With r2SCAN, we obtain for γ-Y$_{2}$Si$_{2}$O$_{7}$ a nearest neighbours (Si–O) of 1.62 Å and a nearest neighbours (Y–O) of 2.25 Å.
With r2SCAN, we obtain for RuPtCa$_{2}$O$_{6}$ [C2/m] a nearest neighbours (Ru–O) of 1.98 Å, a nearest neighbours (Pt–O) of 2.02 Å and a nearest neighbours (Ca–O) of 2.26 Å.
With r2SCAN, we obtain for Sn$_{3}$Ni$_{12}$Ta [P4/mmm] a nearest neighbours (Ni–Ni) of 2.54 Å, a nearest neighbours (Ta–Ni) of 2.54 Å and a nearest neighbours (Ni–Sn) of 2.59 Å.
Calculations on TaIn$_{2}$F$_{8}$ [P$\bar{1}$] with r2SCAN+rVV10 yield a nearest neighbours (Ta–F) of 1.90 Å and a nearest neighbours (In–F) of 2.21 Å.
With r2SCAN, we obtain for Ca$_{5}$Ge$_{2}$As$_{6}$ [Pbam] a nearest neighbours (Ge–As) of 2.43 Å and a nearest neighbours (Ca–As) of 2.96 Å.
Calculations on Re$_{2}$ZnO$_{8}$ [P$\bar{3}$m1] with r2SCAN+rVV10 yield a nearest neighbours (Re–O) of 1.71 Å and a nearest neighbours (Zn–O) of 2.04 Å.
Calculations on ZnMn$_{2}$C [R3m] with r2SCAN yield a nearest neighbours (Mn–C) of 1.97 Å and a nearest neighbours (Mn–Zn) of 2.70 Å.
With r2SCAN+rVV10, we obtain for CdLiKSe$_{2}$ [P3m1] a nearest neighbours (Li–Se) of 2.59 Å, a nearest neighbours (Cd–Se) of 2.60 Å and a nearest neighbours (K–Se) of 3.25 Å.
Calculations on PaK$_{2}$SbO$_{6}$ [P4/mmm] with r2SCAN yield a nearest neighbours (Sb–O) of 1.98 Å, a nearest neighbours (Pa–O) of 2.10 Å and a nearest neighbours (K–O) of 2.94 Å.
Calculations on Sc$_{3}$Ge [P4$_{2}$/n] with r2SCAN yield a nearest neighbours (Sc–Ge) of 2.78 Å.
With r2SCAN, we obtain for Cu$_{8}$PdSc$_{3}$ [P3m1] a nearest neighbours (Cu–Cu) of 2.41 Å, a nearest neighbours (Sc–Cu) of 2.73 Å and a nearest neighbours (Pd–Cu) of 2.80 Å.
With r2SCAN+rVV10, we obtain for AuLaS$_{2}$ [Pnnm] a nearest neighbours (Au–S) of 2.32 Å and a nearest neighbours (La–S) of 2.91 Å.